| formula | symmetry | theory | remark | result |
|---|---|---|---|---|
| Y5Mo2O12 | C2/m, monoclinic | r²SCAN+U | - | C46 10.4 GPa |
| scheelite-type BaWO4 | I41/a | DFT-r2SCAN | - | C11 98.9 GPa; C12 57.3 GPa; C13 44.3 GPa; C33 85.6 GPa; C44 28.4 GPa; C66 35.9 GPa |
| Sm2ZrS5 | Pnma, orthorhombic | DFT-r2SCAN | - | C11 122 GPa; C12 70.1 GPa; C13 48.8 GPa; C22 171 GPa; C23 63.3 GPa; C33 147 GPa |
| Li2Ni3(P2O7)2 | P2_1/c, monoclinic | r²SCAN+U | - | C46 -13.1 GPa |
| SrMnF5 | C2/c | r²SCAN+U | elastically unstable | C46 -2.2 GPa |
| MnGaMoO6 | P42nm | r²SCAN+U | - | C11 305 GPa; C12 194 GPa; C13 165 GPa; C33 473 GPa; C44 131 GPa; C66 215 GPa |
| RbSH | P21/m | r²SCAN+rVV10 | - | C11 20.2 GPa; C12 19.6 GPa; C13 5.0 GPa; C22 28.2 GPa; C23 5.0 GPa; C33 37.1 GPa |
| KZn2(BO3)Cl2 | R32, rhombohedral | DFT-r2SCAN | - | C11 95.9 GPa; C12 38.2 GPa; C13 19.3 GPa; C33 28.4 GPa; C44 7.0 GPa; C14 3.2 GPa |
| Zn2OSe | I-42d, tetragonal | DFT-r2SCAN | - | C11 122 GPa; C12 82.8 GPa; C13 86.4 GPa; C33 130 GPa; C44 57.2 GPa; C66 43.9 GPa |
| Ti4NbAu3 | P4/mmm, tetragonal | DFT-r2SCAN | - | C11 173 GPa; C12 135 GPa; C13 130 GPa; C33 156 GPa; C44 60.7 GPa; C66 61.4 GPa |
| Ca2Pd2Al | Immm | DFT-r2SCAN | - | C44 21.1 GPa; C55 25.3 GPa; C66 38.0 GPa |
| Ti9Zn2Al | P4/mmm, tetragonal | DFT-r2SCAN | - | C11 166 GPa; C12 73.7 GPa; C13 81.8 GPa; C33 172 GPa; C44 80.2 GPa; C66 72.0 GPa |